We ran HSE06 hybrid DFT on Sb₃S₄Cl (space group #9) and found that its volume of the unit cell is 1074 Å³ and its number of formula units Z is 4. We ran r2SCAN+rVV10 on cubic perovskite GeTiO₃ and found that its cell volume is 57.08 Å³ and its number of formula units Z is 1. We ran PBE+D3 on In₄Te₂SeS (space group #156) and found that its unit cell volume (8 atoms) is 260.7 Å³. When BaAu₂SnTe₄ (space group #114) is calculated with r2SCAN meta-GGA, the cell volume (16 atoms) is 564.8 Å³.